Calculated properties

Calculations on Ba2Pd2Ag (Immm) with DFT (r2SCAN) yield a number of 5p electrons per barium atom in filled states of 6.0, an EF-referenced center of mass of the occupied Ba 5p partial DOS of -14.16 eV, a number of 4d electrons per palladium atom in filled states of 9.6, an EF-referenced center of mass of the occupied Pd 4d partial DOS of -2.66 eV, a number of 4d electrons per silver atom in filled states of 9.9 and an EF-referenced center of mass of the occupied Ag 4d partial DOS of -5.01 eV. With r2SCAN+rVV10, we obtain for C2H3KN4O4 (P2_1/c, no. 14) a number of 3p electrons per potassium atom in filled states of 6.0, a DOS-weighted average of E − E_VBM over occupied K 3p states of -11.56 eV, a number of 2p electrons per carbon atom in filled states of 2.2, a DOS-weighted average of E − E_VBM over occupied C 2p states of -5.23 eV, a number of 2p electrons per oxygen atom in filled states of 4.5 and a DOS-weighted average of E − E_VBM over occupied O 2p states of -3.32 eV. With HSE06+SOC, we obtain for electrons in BaTe2 (I4/mcm) a thermopower S with 1e+18 carriers/cm³ at 600 K of -675 uV/K, a thermopower S with 1e+19 carriers/cm³ at 600 K of -477 uV/K, a thermopower S with 1e+20 carriers/cm³ at 600 K of -286 uV/K and a thermopower S with 1e+21 carriers/cm³ at 600 K of -130 uV/K. With DD-PBE0, we obtain for C6H10ClNPbS2 (P-1) a calculated minimum direct energy gap of 5.193 eV. With DFT (PBEsol), we obtain for BiSbO4 (Cmc21) a bulk elastic modulus of 99 GPa. Calculations on K2PmScSe4 (P2/m, no. 10) with r2SCAN+rVV10 yield a mh* along a of 0.45 m_0, a hole effective mass along the b axis of 0.50 m_0 and a mh* (⊥ ab plane) of 2.9 m_0. With r2SCAN+U, we obtain for LiCeIn2Cl6 (C2/m, no. 12) an E above hull of 44 meV/atom and a D_calc of 3.45 g/cm^3. With r2SCAN with HSE06 band edges, we obtain for the point defect N_O in K2NiF4-type calcium orthogermanate (I4/mmm, no. 139) (4c (0, 0.5, 0)) (remark: further charges may be stable) a zero-phonon transition energy for electron capture by the q = 0 defect of 3.06 eV, a Franck–Condon shift for electron capture at charge 0 of 1.29 eV, a mean phonon energy of the q → q − 1 electron-capture transition with q = 0 of 60 meV, a lower limit of the Huang-Rhys parameter for electron capture at q = 0 of 21.3, a configuration-coordinate crossing-point barrier for electron capture by the 0 charge state of 0.61 eV and a photoluminescence peak energy for radiative recombination of a conduction-band electron with the defect in charge state 0 of 1.78 eV. Calculations on p-type carriers in Nb3TeI7 (P3m1, no. 156) with r2SCAN+SOC (remark: The undoped crystal's own electrons and holes change the coefficient by 10 μV/K or more up to 10¹⁹ per cm³ at 600 K and up to 10²⁰ at 900 K, and the second set's often at heavier doping and lower temperature too. Those values, of which some even have their sign reversed, hang on the gap, and on giving electrons and holes the same relaxation time. r2SCAN usually makes a gap too narrow. HSE06 gives these bands a gap of 1.08 eV) yield a maximum power factor per unit relaxation time (PF/τ) at 300 K of 7.8 ×10¹⁰ W/(m K² s), a maximum power factor per unit relaxation time (PF/τ) at 600 K of 9.6 ×10¹⁰ W/(m K² s) and a maximum power factor per unit relaxation time (PF/τ) at 900 K of 9.3 ×10¹⁰ W/(m K² s). Calculations on La5InAl5 (P-6m2, no. 187) with DFT (r2SCAN) yield an imaginary part of the interband dielectric function at 3 eV of 13 and an imaginary part of the interband dielectric function at 5 eV of 6.8. Calculations on a-HfO2–TiO2–WO3 (50 mol% HfO2, 33 mol% TiO2, 17 mol% WO3) with r2SCAN+rVV10 (remark: a learned potential made the glass) yield a harmonic vibrational heat capacity per unit mass at 500 K of 0.406 J/g·K and a harmonic vibrational heat capacity per unit mass at 600 K of 0.421 J/g·K. With r2SCAN+rVV10 with HSE06 band edges, we obtain for the point defect Fe_Ca in ordered Sr0.5Ca0.5Te0.5Se0.5 (R3m, no. 160) (at the allowed chemical potentials that minimize its formation energy) a formation energy (EF = Eg/2) of 1.26 eV. Calculations on AgIn12Bi6 (R-3, no. 148) with r2SCAN+rVV10 yield an Ag 4d PDOS at EF (states/eV/Ag atom) of 0.080, an In 5s PDOS at EF (states/eV/In atom) of 0.14, an In 5p PDOS at EF (states/eV/In atom) of 0.25, a Bi 6s PDOS at EF (states/eV/Bi atom) of 0.034 and a Bi 6p PDOS at EF (states/eV/Bi atom) of 0.51. With r2SCAN with hybrid band edges, we obtain for an a-Zn0.9Hf0.1O1.1/GaN stack (remark: a learned potential made the glass) a valence band offset Ev(GaN) − Ev(Zn0.9Hf0.1O1.1) of 0.689 eV. With r2SCAN with HSE06 band edges, we obtain for the point defect Nb_Si in MgSiAsP (Cc, no. 9) (at the allowed chemical potentials that minimize its formation energy) a formation energy (EF = Eg/2) of 2.45 eV. With DFT (r2SCAN), we obtain for Mo5Cr11 (Pm, no. 6) a ρλ product along the least favorable axis of 29.8 ×10⁻¹⁶ Ω m² and a spin polarisation of the current of 1 %. With DFT (r2SCAN), we obtain for SmAuAl (Pnma, no. 62) a bulk elastic modulus of 95 GPa. With r2SCAN with HSE06 band edges, we obtain for the point defect Nb_V in V2O3(SeO4)2 (C2/c, no. 15) (remark: further charges may be stable) an emission FWHM at 300 K for electron capture in charge state +3 of 0.74 eV. With r2SCAN+rVV10, we obtain for Bi2GeS4 (Pnma, no. 62) a mean atoms-in-molecules (AIM) basin volume for Bi of 22.4 Å^3, a mean atoms-in-molecules (AIM) basin volume for Ge of 19.9 Å^3 and a mean atoms-in-molecules (AIM) basin volume for S of 26.8 Å^3. Calculations on the point defect Fe_Mg in ordered Mg0.4Cd0.6Te0.2S0.8 (I-4m2, no. 119) with r2SCAN+rVV10 with HSE06 band edges yield a zero-phonon transition energy for electron capture by the q = +1 defect of 1.48 eV, a Franck–Condon shift for electron capture at charge +1 of 0.33 eV, a mean phonon energy of the q → q − 1 electron-capture transition with q = +1 of 34 meV, a lower limit of the Huang-Rhys parameter for electron capture at q = +1 of 9.6, a configuration-coordinate crossing-point barrier for electron capture by the +1 charge state of 1.02 eV and a photoluminescence peak energy for radiative recombination of a conduction-band electron with the defect in charge state +1 of 1.16 eV. With r2SCAN with HSE06 band edges, we obtain for the point defect Ti_Nb in Wadsley–Roth Nb9O21(PO4) (I-4, no. 82) (on the 8g position, fractional coordinates 0.11, 0.22, -0.01) (remark: By its imaginary polar vibration the perfect crystal would distort at 0 K, and these numbers are for the undistorted form) an unpaired-electron count n_unp at a net charge of +2 of 1, an unpaired-electron count n_unp at a net charge of +1 of 0.00 and an unpaired-electron count n_unp at a net charge of -1 of 0.00. With optB88-vdW, we obtain for V5CrRu4 (P4/mmm) a ΔEf of -0.26 eV atom⁻¹. Calculations on Nb6RhPt (Pm-3, no. 200) with DFT (r2SCAN) yield an imaginary part of the interband dielectric function at 3 eV of 18 and an imaginary part of the interband dielectric function at 5 eV of 12. Calculations on NbNiSi (Pnma, no. 62) with DFT (r2SCAN) yield a √⟨u²⟩ per Cartesian component for Nb at 0 K of 0.033 angstrom, a √⟨u²⟩ per Cartesian component for Ni at 0 K of 0.040 angstrom and a √⟨u²⟩ per Cartesian component for Si at 0 K of 0.044 angstrom. Calculations on conduction electrons in LiBr·H2O (Cmcm, no. 63) with r2SCAN+SOC yield a maximum power factor per unit relaxation time (PF/τ) at 300 K of 2.6 ×10¹⁰ W/(m K² s), a maximum power factor per unit relaxation time (PF/τ) at 600 K of 7.2 ×10¹⁰ W/(m K² s) and a maximum power factor per unit relaxation time (PF/τ) at 900 K of 13 ×10¹⁰ W/(m K² s). Calculations on PtVS2 (P6_3/mmc, no. 194) with DFT (r2SCAN) yield a λ_dip (reflectance) of 390 nm and a reflectivity at the dip wavelength of 41 %. Calculations on K2AgBi (Cmcm, no. 63) with r2SCAN+SOC (remark: The undoped crystal's own electrons and holes change the coefficient by 10 μV/K or more up to 10¹⁸ per cm³ at 900 K, and the second set's often at heavier doping and lower temperature too. Those values hang on the gap, and on giving electrons and holes the same relaxation time. r2SCAN usually makes a gap too narrow. HSE06 gives these bands a gap of 1.12 eV) yield an intrinsic a-axis conductivity per unit relaxation time (σa/τ) at T = 600 K of 0.00019 ×10¹⁸ per Ω m s, an intrinsic a-axis conductivity per unit relaxation time (σa/τ) at T = 900 K of 0.010 ×10¹⁸ per Ω m s, an undoped electrical conductivity over relaxation time along the b axis at 600 K of 0.00036 ×10¹⁸ per Ω m s, an undoped electrical conductivity over relaxation time along the b axis at 900 K of 0.017 ×10¹⁸ per Ω m s, an intrinsic electrical conductivity in the c direction divided by the relaxation time at 600 K of 0.00043 ×10¹⁸ per Ω m s and an intrinsic electrical conductivity in the c direction divided by the relaxation time at 900 K of 0.025 ×10¹⁸ per Ω m s. With DFT (r2SCAN), we obtain for YPdTl (P-62m, no. 189) a Fermi-level DOS including spin-orbit effects of 0.67 per eV per atom. Calculations on CsTbCdTe3 (Cmcm) with r2SCAN+rVV10 yield a max. phonon frequency of 173 cm^-1, a highest LO phonon frequency at Γ of 173 cm^-1, an arithmetic mean of the phonon frequencies of 89 cm^-1, a Debye characteristic temperature from the first moment of the phonon spectrum of 170 K, a largest frequency gap in the phonon band structure of 0 cm^-1 and a ZPE of 16.5 meV/atom. Calculations on orthorhombic CaTiO3(010) grown on TiO2(112) (I4_1/amd) with r2SCAN+rVV10 with HSE06 band edges yield a valence band offset Ev(CaTiO3) − Ev(TiO2) of 0.125 eV and a conduction band offset Ec(CaTiO3) − Ec(TiO2) of 0.460 eV. Calculations on ordered Ba1.5Sr1.5SbN (P6_3/mmc, no. 194) with r2SCAN+SOC (remark: The undoped crystal's own electrons and holes change the coefficient by 10 μV/K or more up to 10¹⁸ per cm³ at 900 K, and the second set's often at heavier doping and lower temperature too. Those values hang on the gap, and on giving electrons and holes the same relaxation time. r2SCAN usually makes a gap too narrow. HSE06 gives these bands a gap of 1.25 eV) yield an intrinsic a-axis conductivity per unit relaxation time (σa/τ) at T = 600 K of 0.00034 ×10¹⁸ per Ω m s, an intrinsic a-axis conductivity per unit relaxation time (σa/τ) at T = 900 K of 0.015 ×10¹⁸ per Ω m s, an intrinsic electrical conductivity in the c direction divided by the relaxation time at 600 K of 0.00053 ×10¹⁸ per Ω m s and an intrinsic electrical conductivity in the c direction divided by the relaxation time at 900 K of 0.019 ×10¹⁸ per Ω m s. With DFT (r2SCAN), we obtain for Sc12AgAl3 (P4/mmm, no. 123) a number of 3d electrons per scandium atom in filled states of 1.9, an EF-referenced center of mass of the occupied Sc 3d partial DOS of -1.03 eV, a number of 4d electrons per silver atom in filled states of 9.7, an EF-referenced center of mass of the occupied Ag 4d partial DOS of -4.84 eV, a number of 3p electrons per aluminum atom in filled states of 2.8 and an EF-referenced center of mass of the occupied Al 3p partial DOS of -1.80 eV.